According to r²SCAN, Y2RhAl in P21/m, #11 has a NN Rh–Al separation of 2.57 Å and a NN Y–Rh separation of 2.82 Å.
At the r²SCAN+U level, CsNp2F7 in Amm2, #38 shows a NN Np–F separation of 2.33 Å and a NN Cs–F separation of 3.23 Å.